* cubic VCu₃Se₄ (P-43m, no. 215), selenium interstitial (Seᵢ), under the most favorable growth conditions for the defect: r2SCAN with HSE06 band edges formation energy in the +3 charge state with the Fermi level at the valence band maximum 2.47 eV, formation energy in the +2 charge state with the Fermi level at the valence band maximum 1.81 eV, formation energy in the +1 charge state with the Fermi level at the valence band maximum 2.13 eV, formation energy in the 0 charge state with the Fermi level at the valence band maximum 2.17 eV, formation energy in the -1 charge state with the Fermi level at the valence band maximum 3.31 eV, formation energy in the -2 charge state with the Fermi level at the valence band maximum 5.97 eV
* tetragonal GaAg₁₅Mg₄ (P4/mmm, no. 123): DFT (r2SCAN) imaginary part of the dielectric constant due to interband transitions at 0.5 eV 49, imaginary part of the dielectric constant due to interband transitions at 0.75 eV 16, imaginary part of the dielectric constant due to interband transitions at 1 eV 7.5, imaginary part of the dielectric constant due to interband transitions at 1.25 eV 4.2, imaginary part of the dielectric constant due to interband transitions at 1.5 eV 2.5, imaginary part of the dielectric constant due to interband transitions at 2 eV 2.6
* tetragonal Be₉Sb₂SiTe₈ (P-4m2, no. 115): r2SCAN+rVV10 incompressibility 62 GPa
* tetragonal In₂PdMg₂ (I4/mmm, no. 139): DFT (r2SCAN) first-neighbor distance r(Mg–Pd) 2.73 Å, smallest indium–indium separation d_min 3.14 Å
* 18H-SiC (P3m1, no. 156): DFT (r2SCAN) NLO coefficient d_powder 5.88 pm/V, maximum second-order NLO coefficient d for co-polarized fundamental and SH waves 9.39 pm/V, Miller coefficient 0.033 pm/V
* triclinic C₂₈H₃₀O₂S₂ (P-1, no. 2): r2SCAN+rVV10 shifted to the HSE06 gap long-wavelength index of refraction 1.90, high-frequency dielectric constant ε_∞ 3.60, RI at 589 nm 2.03, optical birefringence (λ → ∞) 0.543, optical birefringence at 589 nm 0.777, optical absorption edge at 1 μm⁻¹ (direct transitions only) 1.51 eV
* TeO₂(101) (P4₁2₁2)/SiC₂N₄(100) (Pn-3m): r2SCAN+rVV10 smallest cross-interface atomic separation 1.63 Å
* BiCuOSe (P4/nmm): DFT (PBEsol) computed VBM–CBM gap 0.28 eV; vs expt.: band gap 0.8 eV (ZrSiCuAs type, indirect)
* cubic AcH₂ (Fm-3m, no. 225): DFT (r2SCAN) N_6d(E_F) of Ac in states/(eV·Ac atom) 0.70, N_5f(E_F) of Ac in states/(eV·Ac atom) 0.10, N_1s(E_F) of H in states/(eV·H atom) 0.006
* rhombohedral Pb₂SbF (R-3m, no. 166), (10-17) surface plane: r2SCAN+rVV10 γ_surf 0.37 J m-2
* Co2(TeO3)Cl2 (P21/m): r2SCAN+U+rVV10 electron effective mass along the b axis 7.7 m_e, electron effective mass along a direction 5° from [101] 38 m_e
* C19H17NO2 (P-1): r2SCAN+rVV10 shifted to the HSE06 gap refractive index approximately perpendicular to (001) at a wavelength of 589 nm 1.71, 589 nm refractive index along an indicatrix axis inclined at 22° to a 1.80, index of refraction at 589 nm along a principal axis tilted 37° from b 1.81
* monoclinic MnBi₂Se₄ (C2/m, no. 12): r2SCAN+SOC MAE per unit volume 0.031 MJ/m³, magnetic anisotropy energy (MAE) 0.036 meV per magnetic atom
* Au3Sn4 (C2/m): DFT (PBEsol) DOS near E_F (about ±0.2 eV) 0.379 states/eV per atom
* orthorhombic RhCo (Amm2, no. 38), at the lattice parameters of FeCo: MACE-MPA-0 (machine-learned potential) (remark: without LO-TO splitting) highest optical phonon frequency at Γ 308 1/cm
* trigonal U₂PaRb₃O₉ (P-3m1, no. 164): DFT (r2SCAN) U-projected spin moment magnitude from a calculation with spin-orbit coupling 0.86 Bohr magnetons
* BiAlO₃(11-20) (R3c)/ZnTe(110) (F-43m): r2SCAN+rVV10 smallest cross-interface atomic separation 1.95 Å
* Mg3IrGa3Ge2 (P31m): vdW-DF2 DOS near E_F (about ±0.4 eV) 0.340 states/eV per atom
* TlCoNbSe3 (P21/m): hybrid DFT (HSE06) computed direct band gap 0.93 eV
* pyrochlore Zr₂Sm₂O₇: r2SCANh, of the electrons alone, at long wavelengths birefringence 0.000, optical index n 2.052
* β-Si₃N₄, silicon interstitial (Siᵢ): hybrid DFT (HSE06) (2+/3+) CTL above the VBM 0.26 eV, (2+/3+) CTL below the CBM 5.51 eV, (1+/2+) CTL above the VBM 2.08 eV, (1+/2+) CTL below the CBM 3.69 eV, (0/1+) CTL above the VBM 3.80 eV, (0/1+) CTL below the CBM 1.97 eV
* monoclinic TmO₂H₂Cl (P2₁/m, no. 11): r2SCAN+rVV10 and r2SCAN ν of the strongest IR band 3687 1/cm, integrated intensity of the strongest infrared absorption band 867 km/mol, total infrared intensity 3062 km/mol, highest polar LO phonon frequency 3714 1/cm
* tetragonal Sr₁₀As₄O₃ (I4/mmm, no. 139): r2SCAN+rVV10 unscreened free-electron (Drude) plasma energy 2.44 eV, lowest bare plasma energy over all polarisations 1.31 eV, lowest plasmon excitation energy 1.60 eV, width of the transparency window above the plasmon 0.94 eV, solar absorptivity of the opaque material 66 %, fraction of daylight transmitted by a 10-nm-thick film 90 %
* monoclinic Bi₂SbS₂ (C2/m, no. 12): DFT (PBEsol) cell volume per atom 26.8 Å3/atom
* V2Au (C2/m), (001) surface, 5.9 Å film: DFT (r2SCAN) γ_surf 1.64 J m-2
* Ca2AsI (R3m): DFT (r2SCAN) cell parameter a 4.350 Å, cell parameter along the c axis 23.22 Å, ρ 3.691 g/cc, ⟨d_NN⟩ 3.032 Å
* monoclinic Cu₄Sc₃Si₄ (C2/m, no. 12), lead incorporated on the silicon sublattice (Pb(Si)) (3-fold site), substitution level 1/12: DFT (PBEsol) DOS near E_F (about ±0.4 eV) 0.269 states/eV per atom
* V2Al (I4/mmm): MACE-MPA-0 (machine-learned potential) lowest q = 0 optical phonon frequency ν_opt (minus sign if imaginary) 241.3 1/cm
* IrPt2Sn4 (R-3m): DFT (r2SCAN) N_5d(E_F) of Ir in states/(eV·Ir atom) 0.45, N_5d(E_F) of Pt in states/(eV·Pt atom) 0.22, N_5s(E_F) of Sn in states/(eV·Sn atom) 0.068, N_5p(E_F) of Sn in states/(eV·Sn atom) 0.24
* Zr2Mo (C2/m): DFT (r2SCAN) N_4d(E_F) of Zr in states/(eV·Zr atom) 0.87, N_4d(E_F) of Mo in states/(eV·Mo atom) 1.06
* cubic RuTlCs₂F₆ (Fm-3m, no. 225), (110) surface plane, thickness t = 6.5 Å: DFT (PBEsol) surface IP 3.43 eV
* BaCa(O2)2 (P-1): DFT (r2SCAN) high-frequency dielectric constant ε_∞ 3.33, ionic contribution to the dielectric constant 10.5, optical index n 1.82, birefringence 0.128, sub-bandgap reflectance 0.085, electronic polarizability 9.44 Å³ per formula unit